DFT results

GaNi<sub>2</sub>Ti<sub>2</sub>Sb in I-42d, no. 122, temperature: 600 K by r2SCAN meta-GGA => cutoff frequency for 50% of the phonon heat transport in 100 nm grains 86 cm⁻¹, cutoff frequency for 90% of the phonon heat transport in 100 nm grains 158 cm⁻¹